Al₂GaB₃N₆ (space group P31m, #157) | MACE-MPA-0 (machine-learned potential) | volume of the conventional unit cell (12 atoms): 101.3 Å³
Mg4Se3S (space group R3m) | hybrid DFT (HSE06) | volume of the conventional unit cell (hexagonal axes, 24 atoms): 611.3 Å³
LaSiP₃ (space group P2₁, #4) | DFT (r2SCAN) | volume of the conventional unit cell: 443.2 Å³ | number of atoms in the cell: 20 | volume per atom: 22.16 Å³
nickel disulfide (space group Pbca, #61) | r2SCAN+rVV10 | volume of the conventional unit cell: 193.4 Å³ | number of atoms in the cell: 12 | volume per atom: 16.12 Å³
Ta₄Fe₃ (space group P6/mmm, #191) | DFT (r2SCAN) | volume of the conventional unit cell (7 atoms): 104.9 Å³
WAlO₄ (space group I4₁/a, #88) | DFT (PBEsol) | volume of the conventional unit cell: 487.3 Å³ | number of formula units Z: 8
beta-magnesium molybdate | PBE+U | volume of the conventional unit cell (48 atoms): 667.7 Å³
Na₂PtCuSn₂ (space group Cccm, #66) | DFT (r2SCAN) | volume of the conventional unit cell: 489.4 Å³ | number of atoms in the cell: 24 | volume per atom: 20.39 Å³
Hf₂RuRh (space group P4/mmm, #123) | DFT (r2SCAN) | volume of the conventional unit cell: 67.71 Å³ | number of formula units Z: 1
BaAgF₆ (space group C2/m, #12) | SG4 | volume of the conventional unit cell: 239.3 Å³ | number of formula units Z: 2
neodymium oxycarbonate (space group Cmcm, #63) | DFT (r2SCAN) | volume of the conventional unit cell (32 atoms): 435.2 Å³ | volume per atom: 13.60 Å³
silver tantalate (space group R-3c, #167) | DFT (r2SCAN) | volume of the conventional unit cell (hexagonal axes, 30 atoms): 363.6 Å³ | volume per atom: 12.12 Å³